Q: What does DFT-r2SCAN give for Al on Si's site next to C on Si's site in 3C-SiC (F-43m)?
A: The acceptor ionization energy (0/−) is 0.22 eV.

Q: What does DFT-HSE06 give for S vacancy in Hg3TeS2 (Cc) (site 4a at 0.39 0.26 0.64) (remark: further charges may be stable)?
A: The (2+/+) CTL above the VBM is 0.11 eV, the (2+/+) CTL below the CBM is 0.01 eV, the (+/0) CTL above the VBM is 0.12 eV and the donor ionization energy (+/0) is 0.00 eV.